Calculated properties

monoclinic InGeS$_{3}$ [C2/m], mobile holes (h⁺) | HSE06 with spin–orbit coupling | thermopower at 300 K for a doping level of 1e+18 cm⁻³ 616 μV K⁻¹ | thermopower at 300 K for a doping level of 1e+19 cm⁻³ 418 μV K⁻¹ | thermopower at 300 K for a doping level of 1e+20 cm⁻³ 224 μV K⁻¹ | thermopower at 300 K for a doping level of 1e+21 cm⁻³ 51 μV K⁻¹
LaZrSbO6 [P312] | PBEsol | computed min. direct gap 3.272 eV
tetragonal CuGa$_{2}$Te$_{4}$ [P$\bar{4}$2m] | r2SCAN+rVV10 | compression modulus 41 GPa
Nb5MoCo4 [P4/mmm] | PET-OMat-S (machine-learned potential) (remark: doubtful: it relaxed to a cell whose proportions differ from the given one's by over 8%) | V/N 15.2 A^3/atom
trigonal NaMgScCl$_{6}$ [P$\bar{3}$1c] | HSE06 | computed VBM–CBM gap 5.54 eV
4H-silicon carbide, pair made of interstitial H and substitutional Mg on the Si site | r2SCAN | charge-state transition level (+/0) referenced to the VBM 0.00 eV | charge-state transition level (0/-) referenced to the VBM 0.42 eV
tetragonal SrPdF$_{4}$ [I4/mcm], mobile holes (h⁺) | HSE06 with spin–orbit coupling (remark: The holes are so heavy that they may hop rather than move in bands, which the calculation assumes) | thermopower at 900 K for a doping level of 1e+18 cm⁻³ 850 μV K⁻¹ | thermopower at 900 K for a doping level of 1e+19 cm⁻³ 652 μV K⁻¹ | thermopower at 900 K for a doping level of 1e+20 cm⁻³ 453 μV K⁻¹ | thermopower at 900 K for a doping level of 1e+21 cm⁻³ 252 μV K⁻¹
cubic Cd$_{7}$ZnTe$_{8}$ [F$\bar{4}$3m] | r2SCAN+rVV10 | compression modulus 44 GPa